{"formula": "hexagonal MgS", "sg": "No. 194", "xc": "HSE06", "magnetic moment [μB per formula unit]": 0.00}
{"formula": "triclinic Rh4Co6NiRu", "sg": "No. 2", "xc": "r2SCAN", "remark": "another spin order may be lower", "total magnetic moment [μB/formula unit]": 16.19}
{"formula": "orthorhombic ZnGeSe3", "sg": "No. 17", "xc": "r2SCAN", "total spin moment [μB/formula unit]": 0.00}
{"formula": "rhombohedral NaAgBr2", "sg": "No. 166", "xc": "PBE", "total spin moment [μB per formula unit]": 0.00}
{"formula": "monoclinic CrC16S7F48", "sg": "No. 8", "xc": "r2SCAN+rVV10", "magnetic moment [μB/formula unit]": 0.00}
{"formula": "Co4Pt5Ni", "sg": "P2/m", "xc": "PBEsol", "remark": "another spin order may be lower", "net moment per formula unit [μB]": 9.82}
{"formula": "HfMo2O6", "sg": "R32", "xc": "r2SCAN", "total magnetic moment per formula unit [μB]": 0.00}
{"formula": "Ti2MnNi3Sb3", "sg": "Amm2", "xc": "r2SCAN", "remark": "the magnetic order is undecided", "total magnetic moment [μB/formula unit]": 0.00}
{"formula": "orthorhombic LuTi2N2", "sg": "No. 71", "xc": "r2SCAN", "total magnetic moment [μB/formula unit]": 0.00}
{"formula": "CsSbSe2", "sg": "P21/c", "xc": "r2SCAN+rVV10", "magnetic moment [μB per formula unit]": 0.00}
{"formula": "rhombohedral CaCoF6", "sg": "No. 148", "xc": "r2SCAN", "net magnetic moment [μB per formula unit]": 1.00}
{"formula": "monoclinic Ba2AsCl", "sg": "No. 15", "xc": "r2SCAN+rVV10", "magnetic moment [μB per formula unit]": 0.00}
{"formula": "monoclinic Ca2RuIrO6", "sg": "No. 12", "xc": "rMS-RPBEl", "remark": "other calculations of this phase find no net moment", "total spin moment [μB per formula unit]": 2.08}
{"formula": "monoclinic Fe5N", "sg": "No. 10", "xc": "r2SCAN", "total spin moment [μB per formula unit]": 13.5}
{"formula": "tetragonal YV2Ru2", "sg": "No. 139", "xc": "r2SCAN", "magnetic moment per formula unit [μB]": 0.00}
{"formula": "Zr2CoGa2", "sg": "C2/m", "xc": "r2SCAN", "magnetic moment per formula unit [μB]": 0.00}
{"formula": "monoclinic CuGaSi2O6", "sg": "No. 15", "xc": "r2SCAN", "total spin moment [μB/formula unit]": 0.00}
{"formula": "orthorhombic VOF2", "sg": "No. 43", "xc": "r2SCAN", "net moment per formula unit [μB]": 1.0}
{"formula": "hexagonal LaBeB", "sg": "No. 187", "xc": "r2SCAN", "net magnetic moment per formula unit [μB]": 0.14}
{"formula": "trigonal Ti2Ni3Al", "sg": "No. 164", "xc": "PBE", "total spin moment [μB per formula unit]": 0.00}
{"formula": "rhombohedral KRuF6", "sg": "No. 148", "xc": "HSE06", "remark": "other calculations of this phase find no net moment", "net magnetic moment per formula unit [μB]": 3.00}
{"formula": "rhombohedral PaOCl", "sg": "No. 166", "xc": "r2SCAN+rVV10", "net magnetic moment per formula unit [μB]": 0.00}
{"formula": "orthorhombic Cs2CoVCl6", "sg": "No. 51", "xc": "r2SCAN+U+rVV10", "net moment per formula unit [μB]": 0.00}
{"formula": "triclinic Sr2NiRhO6", "sg": "No. 1", "xc": "r2SCAN", "magnetic moment [μB per formula unit]": 0.00}